Computed values

1. Ba2 Ho1 In1 Se5 [Cmc21]: r2SCAN+rVV10 bulk over shear modulus 1.75, longitudinal sound speed 3.49 km/s, transverse sound speed 1.99 km/s, mean sound speed 2.21 km/s, Debye temperature 213 K, minimum lattice thermal conductivity 0.43 W/(m K)
2. Cu1 Ni4 Sb1 [C2/m]: DFT (r2SCAN) (remark: metallic, and in good metals electrons carry most of the heat) bulk over shear modulus 2.96, longitudinal sound speed 5.31 km/s, transverse sound speed 2.56 km/s, mean sound speed 2.88 km/s, Debye temperature 374 K, minimum lattice thermal conductivity 1.1 W/(m K)
3. Al2 Fe1 Ir2 Mn1 Ti2 [P-4m2]: DFT (r2SCAN) (remark: metallic, and in good metals electrons carry most of the heat) bulk over shear modulus 2.11, longitudinal sound speed 5.26 km/s, transverse sound speed 2.84 km/s, mean sound speed 3.17 km/s, Debye temperature 392 K, minimum lattice thermal conductivity 1.1 W/(m K)
4. Sr2ZnBi2 [Cmc21]: r2SCAN+rVV10 bulk over shear modulus 1.75, longitudinal sound speed 2.99 km/s, transverse sound speed 1.70 km/s, mean sound speed 1.89 km/s, Debye temperature 175 K, minimum lattice thermal conductivity 0.34 W/(m K)